Calculated properties

Cu3 O6 Ru1 (R-3, no. 148) | r2SCAN meta-GGA | log moment slope with log volume: 1.52 | hydrostatic bulk modulus: 173 GPa
amorphous Sn56Al31Mg13 oxide | r2SCAN meta-GGA (remark: a learned potential made the glass) | static dielectric constant: 12.409
Pd12PtAg3 (P4/mmm) | r2SCAN meta-GGA | magnetic moment: 0.23 μB per atom
Ba10 La1 Mg1 (I4/mmm, no. 139) | MACE-MPA-0 (machine-learned potential) (remark: doubtful: it relaxed to a cell whose proportions differ from the given one's by over 8%) | lowest optical phonon at the zone centre (negative if imaginary): 28.01 cm⁻¹
Pd2 Rh7 Y3 (R-3m, no. 166) | r2SCAN meta-GGA | formation energy: -0.63 eV per atom
Ag2 O3 Ti1 (C2/c, no. 15) | r2SCAN meta-GGA | mean Bader basin volume (Ag): 18.7 Å³ | mean Bader basin volume (Ti): 7.0 Å³ | mean Bader basin volume (O): 11.9 Å³
Bi1 C2 Nb4 Sn1 (P-6m2, no. 187) | r2SCAN meta-GGA | states at Fermi level with spin-orbit coupling: 0.49 per eV per atom
double perovskite Ba2DySbO6, v_Sb center | r2SCAN with HSE06 band edges | unpaired electrons (charge -5): 0.00